Computed values

According to HSE06 + SOC, holes in InS (Pnnm) has a maximum power factor per unit relaxation time (PF/τ) at 300 K of 6.9 ×10¹⁰ W/(m K² s), a maximum power factor per unit relaxation time (PF/τ) at 600 K of 18 ×10¹⁰ W/(m K² s) and a maximum power factor per unit relaxation time (PF/τ) at 900 K of 33 ×10¹⁰ W/(m K² s).
According to r2SCAN + SOC, mobile electrons in LiMg2Ga (Fm-3m) (remark: The undoped crystal's own electrons and holes change the coefficient by 10 μV/K or more up to 10²¹ per cm³ at 300 K, up to 10²¹ at 600 K and up to 10²¹ at 900 K, and the second set's often at heavier doping and lower temperature too. Those values hang on the overlap, and on giving electrons and holes the same relaxation time. r2SCAN can close a real gap. HSE06 gives these bands no gap) has a maximum power factor per unit relaxation time (PF/τ) at 300 K of 0.69 ×10¹⁰ W/(m K² s), a maximum power factor per unit relaxation time (PF/τ) at 600 K of 2.3 ×10¹⁰ W/(m K² s) and a maximum power factor per unit relaxation time (PF/τ) at 900 K of 5.1 ×10¹⁰ W/(m K² s).
At the r2SCAN + SOC level, electrons in GaAl3As4 (P-43m) shows a maximum power factor per unit relaxation time (PF/τ) at 300 K of 7.9 ×10¹⁰ W/(m K² s), a maximum power factor per unit relaxation time (PF/τ) at 600 K of 29 ×10¹⁰ W/(m K² s) and a maximum power factor per unit relaxation time (PF/τ) at 900 K of 59 ×10¹⁰ W/(m K² s).
At the r2SCAN + SOC level, holes in Ag2S3 (Fdd2) (remark: The undoped crystal's own electrons and holes change the coefficient by 10 μV/K or more up to 10¹⁸ per cm³ at 900 K, and the second set's often at heavier doping and lower temperature too. Those values hang on the gap, and on giving electrons and holes the same relaxation time. r2SCAN usually makes a gap too narrow. HSE06 gives these bands a gap of 1.71 eV) shows a maximum power factor per unit relaxation time (PF/τ) at 300 K of 3.5 ×10¹⁰ W/(m K² s), a maximum power factor per unit relaxation time (PF/τ) at 600 K of 9.3 ×10¹⁰ W/(m K² s) and a maximum power factor per unit relaxation time (PF/τ) at 900 K of 16 ×10¹⁰ W/(m K² s).
According to HSE06 + SOC, p-type conduction in Ga3AlN4 (Cm) has a maximum power factor per unit relaxation time (PF/τ) at 300 K of 14 ×10¹⁰ W/(m K² s), a maximum power factor per unit relaxation time (PF/τ) at 600 K of 41 ×10¹⁰ W/(m K² s) and a maximum power factor per unit relaxation time (PF/τ) at 900 K of 67 ×10¹⁰ W/(m K² s).
According to HSE06 + SOC, p-type conduction in Ca2CdAs2 (Cmc21) has a maximum power factor per unit relaxation time (PF/τ) at 300 K of 4.7 ×10¹⁰ W/(m K² s), a maximum power factor per unit relaxation time (PF/τ) at 600 K of 16 ×10¹⁰ W/(m K² s) and a maximum power factor per unit relaxation time (PF/τ) at 900 K of 30 ×10¹⁰ W/(m K² s).
At the r2SCAN + SOC level, holes in ZrSnTe (P4/nmm) (remark: The undoped crystal's own electrons and holes change the coefficient by 10 μV/K or more up to 10²⁰ per cm³ at 300 K, up to 10²¹ at 600 K and up to 10²¹ at 900 K, and the second set's often at heavier doping and lower temperature too. Those values hang on the overlap, and on giving electrons and holes the same relaxation time. r2SCAN can close a real gap. HSE06 gives these bands no gap) shows a maximum power factor per unit relaxation time (PF/τ) at 300 K of 34 ×10¹⁰ W/(m K² s) and a maximum power factor per unit relaxation time (PF/τ) at 900 K of 39 ×10¹⁰ W/(m K² s).
According to r2SCAN + SOC, mobile electrons in SrZnHf2N4 (Cmcm) (remark: The undoped crystal's own electrons and holes change the coefficient by 10 μV/K or more up to 10¹⁸ per cm³ at 900 K, and the second set's often at heavier doping and lower temperature too. Those values hang on the gap, and on giving electrons and holes the same relaxation time. r2SCAN usually makes a gap too narrow. HSE06 gives these bands a gap of 1.57 eV) has a maximum power factor per unit relaxation time (PF/τ) at 300 K of 4.4 ×10¹⁰ W/(m K² s), a maximum power factor per unit relaxation time (PF/τ) at 600 K of 12 ×10¹⁰ W/(m K² s) and a maximum power factor per unit relaxation time (PF/τ) at 900 K of 23 ×10¹⁰ W/(m K² s).
At the HSE06 + SOC level, mobile electrons in BaYAuTe2Se (Cmcm) shows a maximum power factor per unit relaxation time (PF/τ) at 300 K of 3.8 ×10¹⁰ W/(m K² s), a maximum power factor per unit relaxation time (PF/τ) at 600 K of 12 ×10¹⁰ W/(m K² s) and a maximum power factor per unit relaxation time (PF/τ) at 900 K of 23 ×10¹⁰ W/(m K² s).
According to r2SCAN + SOC, p-type conduction in Ba2P2S6 (P21/c) has a maximum power factor per unit relaxation time (PF/τ) at 300 K of 14 ×10¹⁰ W/(m K² s), a maximum power factor per unit relaxation time (PF/τ) at 600 K of 20 ×10¹⁰ W/(m K² s) and a maximum power factor per unit relaxation time (PF/τ) at 900 K of 23 ×10¹⁰ W/(m K² s).
According to HSE06 + SOC, p-type conduction in orthorhombic ZnGeN2 (Pna21) has a peak τ-scaled power factor σS²/τ at 300 K under the constraint abs(S) ≥ 100 μV K⁻¹ of 12 ×10¹⁰ W/(m K² s).
According to r2SCAN + SOC, mobile electrons in K2Se2 (P-62m) (remark: The undoped crystal's own electrons and holes change the coefficient by 10 μV/K or more up to 10¹⁸ per cm³ at 900 K, and the second set's often at heavier doping and lower temperature too. Those values hang on the gap, and on giving electrons and holes the same relaxation time. r2SCAN usually makes a gap too narrow. HSE06 gives these bands a gap of 1.54 eV) has a maximum power factor per unit relaxation time (PF/τ) at 300 K of 30 ×10¹⁰ W/(m K² s), a maximum power factor per unit relaxation time (PF/τ) at 600 K of 71 ×10¹⁰ W/(m K² s) and a maximum power factor per unit relaxation time (PF/τ) at 900 K of 110 ×10¹⁰ W/(m K² s).